r²SCAN+U gives HfMnO₆Sn (P4₂nm) a hull distance of 72 meV per atom, a density ρ of 7.32 g cm⁻³ and a formation energy with SOC of -2.497 eV/atom. r²SCAN+U gives AlO₃V (P1) a hull distance of 92 meV per atom and a density ρ of 4.07 g cm⁻³. Measurements on BaCa(CO3)2 (P21/m) find a density of 3.71 g/cm³ (barytocalcite). r2SCAN meta-GGA gives barytocalcite barium calcium carbonate a hull distance of 0.0 meV per atom, an energy of cohesion of 6.08 eV/atom and a density ρ of 3.70 g cm⁻³. r²SCAN+rVV10 gives TlCoS4 (P-1) a hull distance of 95 meV per atom, an energy of cohesion of 3.55 eV/atom, a density ρ of 4.82 g cm⁻³ and a formation energy with SOC of -0.250 eV/atom.